First-principles data

formula; space group; theory; result
Li4Fe3Sb(PO4)4; P1; r2SCAN+U; "average Li Bader charge 0.91 e; average Fe Bader charge 1.49 e; average Sb Bader charge 1.50 e; average P Bader charge 3.86 e; average O Bader charge -1.56 e"
Ba2Mg3AlSn4; P-4m2; r2SCAN; "average Ba Bader charge 1.25 e; average Mg Bader charge 1.45 e; average Al Bader charge 0.57 e; average Sn Bader charge -1.85 e"
AgC2N2H4S; P-1; r2SCAN+rVV10; "average Ag Bader charge 0.56 e; average C Bader charge 0.44 e; average N Bader charge -1.26 e; average H Bader charge 0.22 e; average S Bader charge 0.18 e"
Sc3Zr4Al; Immm; r2SCAN; "average Sc Bader charge 1.14 e; average Zr Bader charge -0.43 e; average Al Bader charge -1.72 e"
InUCl4; C2/c; r2SCAN+U; "average In Bader charge 0.81 e; average U Bader charge 2.15 e; average Cl Bader charge -0.74 e"
Ag7BiF12; R-3; r2SCAN; "average Ag Bader charge 0.92 e; average Bi Bader charge 2.23 e; average F Bader charge -0.72 e"
K2TaTe3O12; R-3m; r2SCAN; "average K Bader charge 0.93 e; average Ta Bader charge 3.04 e; average Te Bader charge 3.33 e; average O Bader charge -1.24 e"
MgTi2Fe8Ga; R3m; r2SCAN; "average Mg Bader charge 1.57 e; average Ti Bader charge 1.27 e; average Fe Bader charge -0.51 e; average Ga Bader charge -0.03 e"
Ti3Fe; Cmcm; r2SCAN; "average Ti Bader charge 0.71 e; average Fe Bader charge -2.13 e"
CaScPd; P4/nmm; r2SCAN; "average Ca Bader charge 1.31 e; average Sc Bader charge 1.36 e; average Pd Bader charge -2.68 e"
BaPaZnP3; P21/m; r2SCAN+rVV10; "average Ba Bader charge 1.40 e; average Pa Bader charge 2.00 e; average Zn Bader charge 0.53 e; average P Bader charge -1.31 e"
Y3ReB7; Cmcm; r2SCAN; "average Y Bader charge 1.67 e; average Re Bader charge 0.26 e; average B Bader charge -0.75 e"
CoPdPt2O6; Cmmm; r2SCAN+U; "average Co Bader charge 1.43 e; average Pd Bader charge 0.95 e; average Pt Bader charge 1.60 e; average O Bader charge -0.93 e"
CsLiBeBr4; P21/m; r2SCAN+rVV10; "average Cs Bader charge 0.86 e; average Li Bader charge 0.91 e; average Be Bader charge 1.69 e; average Br Bader charge -0.86 e"
BaSrNbWO6; F-43m; r2SCAN+U; "average Ba Bader charge 1.57 e; average Sr Bader charge 1.65 e; average Nb Bader charge 2.76 e; average W Bader charge 2.15 e; average O Bader charge -1.36 e"
Ca11AlAs9; Iba2; r2SCAN; "average Ca Bader charge 1.40 e; average Al Bader charge 1.83 e; average As Bader charge -1.92 e"